First-principles data

At the DFT (r2SCAN) level, SrAgIn3 (Cmcm, orthorhombic) shows an ε1 at 633 nm of -4.9 and an optical dielectric constant (imaginary part, 633 nm) of 17.

At the DFT (r2SCAN) level, YThOsGa (Amm2, orthorhombic) shows an ε1 at 633 nm of -0.58 and an optical dielectric constant (imaginary part, 633 nm) of 21.

At the DFT (r2SCAN) level, LuOs2Al10 (Cmcm, orthorhombic) shows an ε1 at 633 nm of 14 and an optical dielectric constant (imaginary part, 633 nm) of 29.

At the DFT (r2SCAN) level, Ca3Cu3Zn (C2/m, monoclinic) shows an ε1 at 633 nm of -11 and an optical dielectric constant (imaginary part, 633 nm) of 11.

According to DFT (r2SCAN), NpCuPO (P4/nmm, tetragonal) has an ε1 at 633 nm of 2.5 and an optical dielectric constant (imaginary part, 633 nm) of 14.

At the DFT (r2SCAN) level, Ti4Mo3Ga (Pmmm, orthorhombic) shows an ε1 at 633 nm of -1.1 and an optical dielectric constant (imaginary part, 633 nm) of 29.

At the DFT (r2SCAN) level, ScRh2Ge (P4/mmm) shows an ε1 at 633 nm of 8.4 and an optical dielectric constant (imaginary part, 633 nm) of 20.

At the DFT (r2SCAN) level, La2PtIn3 (P63/mmc, hexagonal) shows an ε1 at 633 nm of -0.11 and an optical dielectric constant (imaginary part, 633 nm) of 25.

According to DFT (r2SCAN), Sc6CoGa2 (P-62m, hexagonal) has an ε1 at 633 nm of 0.62 and an optical dielectric constant (imaginary part, 633 nm) of 17.

At the DFT (r2SCAN) level, BaCuIn (Pnma) shows an ε1 at 633 nm of -2.0 and an optical dielectric constant (imaginary part, 633 nm) of 18.

At the r²SCAN+U level, MnTeO2 (R-3m, rhombohedral) shows an ε1 at 633 nm of -9.8 and an optical dielectric constant (imaginary part, 633 nm) of 7.3.

According to DFT (r2SCAN), TiNiRhIn (F-43m, cubic) has an ε1 at 633 nm of 5.1 and an optical dielectric constant (imaginary part, 633 nm) of 20.

According to DFT (r2SCAN), Au5Zn3 (Immm, orthorhombic) has an ε1 at 633 nm of -15 and an optical dielectric constant (imaginary part, 633 nm) of 8.6.

According to DFT (r2SCAN), Sc2Ir3Si5 (Ibam, orthorhombic) has an ε1 at 633 nm of 7.1 and an optical dielectric constant (imaginary part, 633 nm) of 15.

At the DFT (r2SCAN) level, Sc2Zn6Ge3 (P-62m, hexagonal) shows an ε1 at 633 nm of 10 and an optical dielectric constant (imaginary part, 633 nm) of 42.

At the r²SCAN+rVV10 level, Ra2SrN2 (P-3m1) shows an ε1 at 633 nm of 1.1 and an optical dielectric constant (imaginary part, 633 nm) of 9.6.

At the DFT (r2SCAN) level, La2Pd4AuGa3 (P-4m2, tetragonal) shows an ε1 at 633 nm of -5.1 and an optical dielectric constant (imaginary part, 633 nm) of 11.

At the DFT (r2SCAN) level, Sr3InGaSi2 (Imm2) shows an ε1 at 633 nm of 10 and an optical dielectric constant (imaginary part, 633 nm) of 11.

According to DFT (r2SCAN), WMoSi4 (P4/mmm) has an ε1 at 633 nm of 23 and an optical dielectric constant (imaginary part, 633 nm) of 7.1.

At the DFT (r2SCAN) level, UCo2Ge2 (I4/mmm, tetragonal) shows an ε1 at 633 nm of 3.5 and an optical dielectric constant (imaginary part, 633 nm) of 16.

At the DFT (r2SCAN) level, TiRhGe (Pnma, orthorhombic) shows an ε1 at 633 nm of 3.8 and an optical dielectric constant (imaginary part, 633 nm) of 26.

According to DFT (r2SCAN), La3Rh2PdSn3 (P-62m, hexagonal) has an ε1 at 633 nm of 3.2 and an optical dielectric constant (imaginary part, 633 nm) of 22.

At the DFT (r2SCAN) level, La2Zn4InAl3 (P-4m2, tetragonal) shows an ε1 at 633 nm of 2.3 and an optical dielectric constant (imaginary part, 633 nm) of 27.

According to DFT (r2SCAN), Hf2RhAl3 (R-3m) has an ε1 at 633 nm of -4.3 and an optical dielectric constant (imaginary part, 633 nm) of 19.

At the DFT (r2SCAN) level, LaSc2Zr (Pmmm, orthorhombic) shows an ε1 at 633 nm of -5.7 and an optical dielectric constant (imaginary part, 633 nm) of 18.

At the DFT (r2SCAN) level, SrLa4Ag5 (P4/mmm, tetragonal) shows an ε1 at 633 nm of -3.0 and an optical dielectric constant (imaginary part, 633 nm) of 11.

At the DFT (r2SCAN) level, Mo2Rh2Pt5 (C2/m, monoclinic) shows an ε1 at 633 nm of -14 and an optical dielectric constant (imaginary part, 633 nm) of 50.

According to DFT (r2SCAN), MoPd4 (I4/m, tetragonal) has an ε1 at 633 nm of -2.8 and an optical dielectric constant (imaginary part, 633 nm) of 62.

According to DFT (r2SCAN), Ti6IrZn (Pm-3, cubic) has an ε1 at 633 nm of -7.0 and an optical dielectric constant (imaginary part, 633 nm) of 25.

According to DFT (r2SCAN), Sc2ZrB6 (P6/mmm, hexagonal) has an ε1 at 633 nm of 11 and an optical dielectric constant (imaginary part, 633 nm) of 7.0.

At the DFT (r2SCAN) level, Sc5PS4 (Immm) shows an ε1 at 633 nm of -2.5 and an optical dielectric constant (imaginary part, 633 nm) of 2.2.

According to DFT (r2SCAN), SrLa2Pd4Ge4 (Immm, orthorhombic) has an ε1 at 633 nm of -0.56 and an optical dielectric constant (imaginary part, 633 nm) of 9.4.